Simulation summary

Task: estimate the PET-OMAD-S (machine-learned potential) result for monoclinic MoAs₂ [C2/m] (at 20 GPa).
Answer: lowest optical phonon at the zone centre (negative if imaginary) 161.8 cm⁻¹, mean linear thermal expansion coefficient at 300 K 5.638 10⁻⁶/K, mean Grüneisen parameter at 300 K 1.612, heat capacity at constant pressure at 300 K 67.89 J/(mol K) and entropy at 298.15 K 76.23 J/(mol K)

Q: What does PET-MAD, harmonic, at constant volume, on a structure that the potential relaxed and DFT didn't give for trigonal NiGe₄ [P3̄m1]?
A: The harmonic heat capacity at 298 K by a learned potential is 117.0 J/(mol K).